{"formula": "Zn₆Ir₁₁B₆", "sg": "Pmmm", "xc": "r²SCAN", "DOS at E_F with SOC [per eV per atom]": 0.18, "cohesion energy calculated with SO coupling [eV/atom]": 5.34}
{"formula": "TaSeS₂", "sg": "Pnma", "xc": "r²SCAN", "DOS at E_F with SOC [per eV per atom]": 0.17}
{"formula": "Sc2Ta4Zn3C3", "sg": "C2/c", "xc": "r²SCAN", "DOS at E_F with SOC [per eV per atom]": 0.40, "cohesion energy calculated with SO coupling [eV/atom]": 6.03}
{"formula": "SnIr₂Ti₂", "sg": "P4/mbm", "xc": "r²SCAN", "DOS at E_F with SOC [per eV per atom]": 0.19}
{"formula": "IrSi₄P₄", "sg": "P1", "xc": "r²SCAN", "DOS at E_F with SOC [per eV per atom]": 0.37, "cohesion energy calculated with SO coupling [eV/atom]": 4.63}
{"formula": "Ga₄AuPd₃Sr₂", "sg": "P4̄m2", "xc": "r²SCAN", "DOS at E_F with SOC [per eV per atom]": 0.48}
{"formula": "Sn₂Pd₆Se", "sg": "P6̄2m", "xc": "r²SCAN", "DOS at E_F with SOC [per eV per atom]": 0.28}
{"formula": "Co₂HfSc", "sg": "Fm3̄m", "xc": "r²SCAN", "DOS at E_F with SOC [per eV per atom]": 0.37, "cohesion energy calculated with SO coupling [eV/atom]": 5.21}